| crystal | symmetry | theory | volume-normalised absorption cross-section of a small spherical particle in water over 400–700 nm [μm²/μm³] | volume-normalised absorption cross-section of a small spherical particle in water over 700–1350 nm [μm²/μm³] |
|---|---|---|---|---|
| La1 Mg2 Sn1 | P4/mmm, no. 123 | r2SCAN | 19 | 5.5 |
| Pt1 Rh1 Zn1 | Pm, no. 6 | r2SCAN | 15 | 3.0 |
| Co2PtTe4 | Fd-3m | r2SCAN | 15 | 6.3 |
| Mo1 Nb14 Pd1 | P4/mmm, no. 123 | r2SCAN | 12 | 3.1 |
| Sc4Ru7Ge6 | Im-3m | r2SCAN | 11 | 4.6 |
| Cu2 In1 Sr2 | C2/c, no. 15 | r2SCAN | 33 | 5.0 |
| C2 Ir1 Ta4 | Cmcm, no. 63 | r2SCAN | 14 | 4.4 |
| Nb1 O4 Zr1 | I41md, no. 109 | r2SCAN | 4.7 | 21 |
| Al4 Au3 Ba2 Ga1 | P-4m2, no. 115 | r2SCAN | 22 | 5.1 |
| ScCo2B2 | I4/mmm | r2SCAN | 17 | 6.3 |
| S3 Se1 Y4 | Pm-3m, no. 221 | r2SCAN | 66 | 2.4 |
| Au4In2Si | P21/m | r2SCAN | 14 | 3.1 |
| Au2 Ba1 Mg2 Sn2 | R-3m, no. 166 | r2SCAN | 11 | 7.1 |
| B1 Pd1 Pt2 | Pnma, no. 62 | r2SCAN | 17 | 4.7 |
| As1 In1 Y2 | Cmcm, no. 63 | r2SCAN+rVV10 | 14 | 7.8 |
| Au2 Ga3 Mg3 Rh1 | P-62m, no. 189 | r2SCAN | 18 | 3.5 |
| Sc12Cu6Sn | Im-3 | r2SCAN | 24 | 5.3 |
| Ge1 Ni4 Si1 | Pnma, no. 62 | r2SCAN | 16 | 4.0 |
| C18 Ca1 | P-62m, no. 189 | r2SCAN+rVV10 | 24 | 16 |
| Se3 Sn1 Te1 | P63mc, no. 186 | r2SCAN+rVV10 | 9.6 | 2.9 |
| Pb1 Pu2 Ru1 | P4/mmm, no. 123 | r2SCAN | 12 | 4.1 |
| VRhIrPt | Pmmm | r2SCAN | 6.3 | 2.7 |
| Cu5 Zn1 | C2/m, no. 12 | r2SCAN | 30 | 0.62 |
| Ni3 P1 Si1 | Pmc21, no. 26 | r2SCAN | 17 | 5.4 |
| B6 Sc2 Y1 | P6/mmm, no. 191 | r2SCAN | 14 | 14 |
| Mn1 Pd1 Zr2 | P4/mmm, no. 123 | r2SCAN | 19 | 5.2 |
| Fe1 Ga3 Ni2 | P4/mmm, no. 123 | r2SCAN | 18 | 5.8 |
| Se4 Y3 | C2/m, no. 12 | r2SCAN+rVV10 | 3.9 | 12 |
| Al1 Sn2 Zr6 | P-62m, no. 189 | r2SCAN | 15 | 3.9 |
| Nb5VRh2 | P-4m2 | r2SCAN | 9.8 | 2.7 |
| Se1 Te2 | P63/mmc, no. 194 | r2SCAN+rVV10 | 8.9 | 1.7 |
| SrMg6Sn6 | Immm | r2SCAN | 11 | 3.7 |